DFT results

Ni₂CoSi₆ (Immm, No. 71), point defect Fe_Co, 1 of 4 replaced | r²SCAN | density of states within about 0.4 eV of the Fermi level: 0.153 states/eV per atom
AlB2-type TaB2 (P6/mmm) | PBE | density of states within about 0.4 eV of the Fermi level: 0.333 states/eV per atom
Ti₃ScN₄ (Pm-3m, No. 221) | PBEsol | density of states within about 0.4 eV of the Fermi level: 0.361 states/eV per atom | shear modulus (Hill average): 195.7 GPa | Young's modulus (Hill average): 474.7 GPa | highest zone-centre vibration of the computed cell: 643.1 cm⁻¹ | energy of mixing from TiN and ScN in the Fm-3m structure: 22.39 meV/atom | Poisson's ratio (Hill average): 0.213
MoAlN2 (P3m1) | LDA | density of states within about 0.4 eV of the Fermi level: 0.604 states/eV per atom
rock-salt LaS | SCAN | density of states within about 0.4 eV of the Fermi level: 0.523 states/eV per atom
Cd₃ZnO₄ (Pm-3m, No. 221) | PBE (remark: doubtful) | density of states within about 0.4 eV of the Fermi level: 0.048 states/eV per atom
SrBa (P4/mmm, No. 123) | PBEsol | density of states within about 0.4 eV of the Fermi level: 1.560 states/eV per atom | energy of mixing from Sr and Ba in the Fm-3m structure: 7.973 meV/atom
TiN | r²SCAN | density of states within about 0.4 eV of the Fermi level: 0.408 states/eV per atom
rock-salt ZrC (Fm-3m, No. 225) | rev-vdW-DF2 | density of states within about 0.4 eV of the Fermi level: 0.156 states/eV per atom
Ti₈C₅ (R-3m, No. 166) | r²SCAN | density of states within about 0.4 eV of the Fermi level: 0.457 states/eV per atom
MoW₃ (P2/m, No. 10), point defect V_W (q = 0) (site 2 of 2), supercell of 32 atoms | PBE | density of states within about 0.4 eV of the Fermi level: 0.528 states/eV per atom
YLaCF (R3m, No. 160), (1+1) SL | optB88-vdW | density of states within about 0.4 eV of the Fermi level: 0.349 states/eV per atom